Computed values

r²SCAN run on Ba₄Ti₃O₁₀ in I4/mmm, #139 (remark: has imaginary modes) finished: largest imaginary phonon frequency = -203 cm⁻¹, max. phonon frequency = 738 cm⁻¹, highest zone-center longitudinal optical phonon frequency = 652 cm⁻¹